Computed values

When Ni3Zn (Pm-3m) is calculated with DFT (r2SCAN), the magnetization M is 0.36 Bohr magnetons per atom. When Ce1 Cs2 La1 S4 (P2/m, monoclinic) is calculated with r²SCAN+rVV10, the magnetization M is 0.12 Bohr magnetons per atom. When La3 P1 Te2 (C2/m, monoclinic) is calculated with DFT (r2SCAN), the magnetization M is 0.00 Bohr magnetons per atom. We ran DFT (r2SCAN) on K3 O4 Rh1 (P-1, triclinic) and found that its magnetization M is 0.00 Bohr magnetons per atom. We ran DFT (r2SCAN) on MgSeO4·3H2O (P213, cubic) and found that its magnetization M is 0.00 Bohr magnetons per atom. When PaPuO4 (I41/amd) is calculated with DFT (r2SCAN), the magnetization M is 0.83 Bohr magnetons per atom. When Co1 Mg1 O6 Y2 (R-3, rhombohedral) is calculated with r²SCAN+U, the magnetization M is 0.00 Bohr magnetons per atom. We ran TASK on iron monophosphide (I41md, tetragonal) and found that its magnetization M is 0.75 Bohr magnetons per atom. When Na2PbNpF8 (Pmmm) is calculated with DFT (r2SCAN), the magnetization M is 0.25 Bohr magnetons per atom. We ran hybrid DFT (HSE06) on ordered Ga0.25Al0.75N (Pm, monoclinic) and found that its magnetization M is 0.00 Bohr magnetons per atom. We ran r²SCAN+rVV10 on Gd1 O3 Rb3 (C2/m, monoclinic) and found that its magnetization M is 0.00 Bohr magnetons per atom. We ran DFT (r2SCAN) on Hf2 Mn1 Zn3 (P63/mmc, hexagonal) and found that its magnetization M is 0.24 Bohr magnetons per atom.